| Formula | Space group | System | Theory | Remark | Electronic heat capacity coefficient γ [mJ/(mol K²)] |
|---|---|---|---|---|---|
| Sc5Ni | C2/m, No. 12 | - | PBEsol+DMFT | - | 21.450 |
| Ta4Mo | R-3m, No. 166 | - | PBEsol+DMFT | - | 14.380 |
| Fe2PdMn6 | C2/m, No. 12 | -0.8% biaxial strain in the (001) plane | PBEsol+DMFT | not the ground state | 82.062 |
| CuFeS2 | I-42d, No. 122 | - | PBEsol+DMFT | not the ground state | 16.920 |
| Ti2Pd2In | - | (100) thin film, about 11 Å thick (on the ordered crystal's own axes), with Pt for the outermost Pd | PBEsol+DMFT | - | 21.385 |
| Ta5NbC3 | P3m1 | - | PBEsol+DMFT | - | 4.635 |
| MgTiZn | P4/nmm, No. 129 | - | PBEsol+DMFT | - | 5.481 |
| AlCoCuNi | Pmmm, No. 47 | - | PBEsol+DMFT | - | 15.964 |